{"compound": "Zn4Te3S", "space_group": "P-43m", "system": "temperature: 300, mass of: S, mass: 16.0", "method": "Boltzmann equation in the hybrid HSE06, with S's mass set to 16", "wave-like tunneling fraction of κL at 300 K from the HSE06 Boltzmann transport equation with one element's atomic mass altered [%]": 1.52, "four-phonon scattering fraction for heat-carrying phonons at 300 K (BTE, HSE06, one element's mass changed) [%]": 16.6, "phonon mean free path at 50% cumulative lattice thermal conductivity at 300 K (BTE, HSE06, one element's mass changed) [nm]": 148.7, "a-axis lattice thermal conductivity at 300 K (BTE, HSE06, atomic mass of one element modified) [W/mK]": 10.55, "κph,b (300 K, HSE06 BTE, modified mass for one atomic species) [W/mK]": 10.55, "κ_lat,c (300 K, BTE, HSE06, mass substitution on one element) [W/mK]": 10.55}
{"compound": "magnesium germanium nitride", "space_group": "No. 122", "system": "temperature: 300, mass of: Ge, mass: 28.1", "method": "Boltzmann equation in the hybrid HSE06, with Ge's mass set to 28.1", "wave-like tunneling fraction of κL at 300 K from the HSE06 Boltzmann transport equation with one element's atomic mass altered [%]": 0.54, "four-phonon scattering fraction for heat-carrying phonons at 300 K (BTE, HSE06, one element's mass changed) [%]": 2.2, "phonon mean free path at 50% cumulative lattice thermal conductivity at 300 K (BTE, HSE06, one element's mass changed) [nm]": 141.2, "a-axis lattice thermal conductivity at 300 K (BTE, HSE06, atomic mass of one element modified) [W/mK]": 84.09, "κph,b (300 K, HSE06 BTE, modified mass for one atomic species) [W/mK]": 84.09, "κ_lat,c (300 K, BTE, HSE06, mass substitution on one element) [W/mK]": 86.83}
{"compound": "Al1 As1 O8 Ti2", "space_group": "No. 21", "system": "temperature: 300, mass of: Al, mass: 69.7", "method": "Boltzmann equation in the hybrid HSE06, with Al's mass set to 69.7", "wave-like tunneling fraction of κL at 300 K from the HSE06 Boltzmann transport equation with one element's atomic mass altered [%]": 2.76, "four-phonon scattering fraction for heat-carrying phonons at 300 K (BTE, HSE06, one element's mass changed) [%]": 4.2, "phonon mean free path at 50% cumulative lattice thermal conductivity at 300 K (BTE, HSE06, one element's mass changed) [nm]": 57.8, "a-axis lattice thermal conductivity at 300 K (BTE, HSE06, atomic mass of one element modified) [W/mK]": 16.19, "κph,b (300 K, HSE06 BTE, modified mass for one atomic species) [W/mK]": 16.10, "κ_lat,c (300 K, BTE, HSE06, mass substitution on one element) [W/mK]": 16.99}